Simulation summary

r²SCAN predicts that Al₃Mn₄Sc₂C₃ (C2/c) has a volume scaling exponent of the magnetic moment of 2.51 and a hydrostatic bulk modulus of 112 GPa.
r²SCAN predicts that a neutral P vacancy (V_P) in Ni₂CaP₂ (I4/mmm) (P-rich) has an E_f of 2.77 eV.
r²SCAN gives Bi₂NaSb₃O₁₁ (Pn3̄) a Vzz at the Na nucleus of -0.70 ×10²¹ V/m², an asymmetry parameter η of the Na EFG tensor of 0.00, a magnitude of the Na quadrupole coupling constant of 1.75 MHz, a Na NQR frequency ν_NQR (highest line) of 0.875 MHz, a Vzz at the Bi nucleus of -72.2 ×10²¹ V/m² and an asymmetry parameter η of the Bi EFG tensor of 0.00.
PBEsol+DMFT gives Ni₃Pt₄Pd (I4/mmm) ((110) biaxial strain, ε = +1%) a largest persistent d-electron local moment in the paramagnet of 0.422 μB, a max. d-shell μ_inst of 1.074 μB and a quasiparticle mass renormalisation of 1.592.
isotropic Eliashberg theory in r2SCAN predicts that ScMo₂C₂H (Imm2) (spin-orbit: if heavy) has a superconducting critical temperature Tc from the isotropic Eliashberg equations of 9.3 K.
r2SCAN+rVV10 with HSE06 band edges gives F-43m Li2AgSb(110) on Pm-3m BaSnO3(110), fit 2 a barrier height for holes going from Li₂AgSb to BaSnO₃ of 3.41 eV and a barrier height for electrons going from BaSnO₃ to Li₂AgSb of 1.49 eV.
LDA gives InTa₃(110) surface (P4/mmm) (9.6 Å thin film) (remark: doubtful: it includes the strain energy of another functional's geometry) a γ_surf of 2.20 J/m2.
r²SCAN gives V₂CaB₆ (Immm) a bulk modulus B0 of 208 GPa.